Computed values

MgLa2FeSe6 (magnesium lanthanum iron selenide) (R-3, #148) was studied in PBEsol+DMFT, where its Sommerfeld coefficient γ equals 44.32 mJ/(mol K²).

Within r²SCAN, CdSb-type ZnAs is found to have a phonon entropy Sph(50 K) of 8.8 J/(mol K), a phonon entropy Sph(100 K) of 26.4 J/(mol K), a phonon entropy Sph(200 K) of 54.2 J/(mol K), a phonon entropy Sph(298 K) of 72.6 J/(mol K), a phonon entropy Sph(600 K) of 106.6 J/(mol K) and a phonon entropy Sph(1000 K) of 131.8 J/(mol K).